When BaLaGeSn in Amm2 is calculated with DFT (r2SCAN), the unit-cell volume (8 atoms) is 264.1 Å³ and the volume per atom is 33.01 Å³. When Pt3ZrGe2Si2 in Pm is calculated with hybrid DFT (HSE06), the unit-cell volume is 133.0 Å³, the number of formula units Z is 1 and the volume per atom is 16.62 Å³. When Li2C2 in Immm is calculated with hybrid DFT (HSE06), the unit-cell volume is 92.88 Å³ and the number of atoms in the cell is 8. We ran DFT (r2SCAN) on BaSeF in C2/m and found that its unit-cell volume (Z = 8) is 609.4 Å³ and its volume per atom is 25.39 Å³. When TiZr2O6 in P-3m1 is calculated with SevenNet-0 (machine-learned potential), the unit-cell volume (Z = 1) is 96.72 Å³. We ran DFT (r2SCAN) on PuAg2LaO2Te2 in P4mm and found that its unit-cell volume is 174.7 Å³, its number of formula units Z is 1 and its volume per atom is 21.84 Å³. When modified spinel Mg2SiO4 is calculated with DFT (r2SCAN), the unit-cell volume is 535.7 Å³ and the number of formula units Z is 8. When Ti9Sc4C11 in C2/m is calculated with DFT (r2SCAN), the unit-cell volume is 566.4 Å³ and the number of formula units Z is 2. We ran DFT (LDA) on K2EuSiSe5 in P21/c and found that its unit-cell volume (Z = 4) is 937.8 Å³ and its volume per atom is 26.05 Å³. When CuLi8 in I4/mmm is calculated with PET-OMat-S (machine-learned potential), the unit-cell volume (Z = 2) is 314.8 Å³ and the volume per atom is 17.49 Å³. We ran DFT (PBEsol) on MgHfZnCd in Amm2 and found that its unit-cell volume (16 atoms) is 299.8 Å³. We ran DFT (r2SCAN) on Rb2Te5 in C2/m and found that its unit-cell volume is 564.7 Å³ and its number of atoms in the cell is 14. We ran HISS on TiCu2Al in P4/mmm and found that its unit-cell volume (4 atoms) is 55.03 Å³ and its volume per atom is 13.76 Å³. We ran PET-OMat-S (machine-learned potential) on EuS2 in P21/c and found that its unit-cell volume (Z = 4) is 269.4 Å³. When CsCl-type GaRu is calculated with vdW-DF2, the unit-cell volume is 30.22 Å³, the number of atoms in the cell is 2 and the volume per atom is 15.11 Å³. When Mo3W in Pm-3n is calculated with hybrid DFT (HSE06), the unit-cell volume is 126.0 Å³ and the number of formula units Z is 2.